DFT (PBEsol) predicts that the potassium praseodymium sulfide KPrS2 (R-3m) (remark: other calculations of this phase find no net moment) has a total spin moment per formula unit of 2.0 μB.
r2SCAN meta-GGA predicts that YSc2Fe4Ni2Si6 (I4/mmm) has a net moment of 10.08 μB per formula unit.
DFT (PBEsol) gives the iron cobalt boride FeCoB2 (P2_1/m) (remark: other calculations of this phase find no net moment) a magnetic moment per formula unit of 1.02 μB.
OFR2 gives L12 FeNi3 (Pm-3m) a magnetic moment of 4.93 μB per formula unit.
r2SCAN+rVV10 predicts that BaPr2Se3 (P-3m1) (remark: 4f moments left out) has a net magnetic moment of 0.00 μB/formula unit.
r2SCAN meta-GGA gives the lithium cobalt sulfide LiCoS4 (P2_1/c) a magnetic moment of 0.00 μB per formula unit.
r2SCAN meta-GGA predicts that the lanthanum scandium oxide La2Sc2O5 (Imma) has a total magnetic moment of 0.00 μB per formula unit.
r2SCAN+rVV10 predicts that IrO7N2 (C2/c) has a net magnetic moment of 0.00 μB per formula unit.
r2SCAN meta-GGA gives the Ag-Zn compound AgZn3 (R-3m) a total magnetic moment of 0.00 μB/formula unit.
rMS-RPBEl gives Ta2Mn2Cr3Ru (Pmmm) (remark: doubtful; another spin order may be lower) a magnetic moment per formula unit of 2.19 μB.
r2SCAN meta-GGA predicts that Ag2CdC4N4 (C2/m) has a total spin moment of 0.00 μB/formula unit.
r2SCAN meta-GGA predicts that the potassium cadmium manganese fluoride KCdMn2F7 (Imma) has a magnetic moment per formula unit of 0.00 μB.
r2SCAN+rVV10 predicts that the europium gallium oxide Eu3GaO (Pm-3m) has a magnetic moment per formula unit of 21.14 μB.
r2SCAN meta-GGA predicts that the barium copper oxide BaCu2O3 (I4_1/amd) has a total spin moment of 0.00 μB/formula unit.
r2SCAN+rVV10 predicts that KOH·H2O (Pmm2) has a net moment of 0.00 μB per formula unit.
r2SCAN+rVV10 predicts that the sodium plutonium tin bromide NaPuSn2Br8 (P-1) has a total magnetic moment of 5.00 μB/formula unit.
HSE06 hybrid DFT gives Mn3GeO6 (R3) (remark: the magnetic order is undecided) a net moment of 0.00 μB/formula unit.
r2SCAN meta-GGA gives the Mn-Pt-Pd-Ni compound MnPtPdNi (P2/m) (remark: another spin order may be lower) a net magnetic moment per formula unit of 5.36 μB.
r2SCAN meta-GGA gives the lutetium rhenium osmium silicide LuRe2OsSi2 (Amm2) a net magnetic moment of 0.00 μB per formula unit.
r2SCAN meta-GGA predicts that LaCoC (P21/c) has a magnetic moment per formula unit of 0.00 μB.
WC gives the Mn-Tl-Sn compound MnTlSn (I4mm) (remark: another spin order may be lower) a magnetic moment of 3.56 μB per formula unit.
r2SCAN meta-GGA gives the manganese tin sulfide Mn2SnS4 (Cmmm) a total spin moment of 0.00 μB/formula unit.
r2SCAN meta-GGA gives MnCo8 (I4/mmm) a magnetic moment of 18.0 μB/formula unit.
r2SCAN meta-GGA gives tetralithium silicate (Cmcm) a total magnetic moment of 0.00 μB/formula unit.